At the r2SCAN level, Mg2CdZn2Se5 in I-4m2 shows a cell volume V of 505.4 Å³ and a number of formula units Z of 2. At the PET-OMAD-S (machine-learned potential) level, LaYRhCu in F-43m shows a unit cell volume of 338.6 Å³ and a number of atoms in the cell of 16. According to r2SCAN, tetragonal RbIr2Si2 in I4/mmm has a unit-cell volume (10 atoms) of 218.0 Å³. At the Stillinger-Weber (force field) level, hexagonal ZnS in P6_3mc shows a conventional cell volume (Z = 16) of 632.0 Å³ and a volume per atom of 19.75 Å³. According to HSE06, trigonal In7Pb2 in P-31m has a volume of the conventional unit cell (Z = 1) of 250.2 Å³. At the r2SCAN level, cubic NdN in Fm-3m shows a unit cell volume of 137.4 Å³ and a number of formula units Z of 4. At the r2SCAN0 level, monoclinic Y4Al2O9 in P2_1/c shows a unit cell volume (Z = 4) of 804.6 Å³. According to r2SCAN, CaCu3 in R-3m has a cell volume (hexagonal axes, 36 atoms) of 569.2 Å³. According to r2SCAN+rVV10, triclinic C42H24N16Se2 in P-1 has a volume of the conventional unit cell of 939.4 Å³, a number of atoms in the cell of 84 and a volume per atom of 11.18 Å³. At the r2SCAN+rVV10 level, RbZrSF3 in Pmma shows a unit cell volume of 221.2 Å³, a number of formula units Z of 2 and a volume per atom of 18.43 Å³. At the r2SCAN level, monoclinic EuAu2(SO4)4 in C2/m shows a unit cell volume (46 atoms) of 669.3 Å³. At the r2SCAN level, orthorhombic Ca5CAs2 in Cmcm shows a cell volume V (96 atoms) of 3101 Å³.